First-principles data

r²SCAN+rVV10 run on TaPO2N2 (space group #95) finished: magnetic moment = 0.00 μB per formula unit
r²SCAN+U run on monoclinic Na3FeF6 (remark: the magnetic order is undecided) finished: net magnetic moment = 0.00 μB/formula unit
r²SCAN run on Ba3SrFe2Se9 (space group P3m1) (remark: not the ground state) finished: magnetic moment = 0.01 μB/formula unit
r²SCAN+rVV10 run on ZnTaWN3 (space group #160) finished: net magnetic moment = 0.00 μB/formula unit
r²SCAN+rVV10 run on Rb5CuO3 (space group #71) finished: net magnetic moment = 0.00 μB/formula unit
r²SCAN run on Pb3O4 (space group #55) finished: total spin moment = 0.00 μB per formula unit
r²SCAN run on KLiZn2As2 (space group #164) finished: magnetic moment per formula unit = 0.00 μB
HSE run on Tl2CdSnTe4 (space group #121) finished: net magnetic moment = 0.00 μB per formula unit